{"formula": "MgIn2P2", "sg": "P63/mmc", "xc": "DFT-r2SCAN", "remark": "metallic, and in good metals electrons carry most of the heat", "bulk-to-shear modulus ratio": 1.80, "longitudinal speed of sound [km/s]": 4.89, "vt [km/s]": 2.77, "mean sound speed [km/s]": 3.08, "T_Debye [K]": 323, "glass limit of κ_lat [W/m-K]": 0.72}
{"formula": "Na2Nb2Se3S", "sg": "P3m1", "xc": "DFT-r2SCAN", "r2SCAN Eg w/o SOC [eV]": 0.71}
{"formula": "LaCuAl3", "sg": "I4mm", "xc": "DFT-PBEsol", "magnetization M [Bohr magnetons per atom]": 0.00}
{"formula": "CuBe2GaSe4(111) surface", "sg": "I-42m", "xc": "r2SCAN+rVV10", "remark": "may be polar", "γ_surf [J m-2]": 0.83}
{"formula": "C10H8N8Pt", "sg": "C2/c", "xc": "r2SCAN+rVV10 shifted to the HSE06 gap", "n at 589 nm along the indicatrix axis 18° from the crystallographic c axis": 1.73, "index of refraction at 589 nm along a principal axis tilted 24° from a": 2.17, "real part of the refractive index for E ∥ b at 589 nm": 2.47}
{"formula": "B1 MgO", "case": "manganese incorporated on the magnesium sublattice", "xc": "r2SCAN with HSE06 band edges", "number of unpaired electrons in the +2 charge state": 3, "number of unpaired electrons in the +1 charge state": 4, "number of unpaired electrons in the 0 charge state": 5}
{"formula": "F-43m BAs(110) on F-43m SiGe(110)", "xc": "r2SCAN+rVV10 with HSE06 band edges", "valence band step from the substrate to the film [eV]": 0.25, "conduction band step from the substrate to the film [eV]": 0.99}
{"formula": "alpha-Hf(10-11) surface", "case": "Hf-terminated, with Hf beneath", "xc": "DFT-r2SCAN", "γ_surf [J m-2]": 1.96}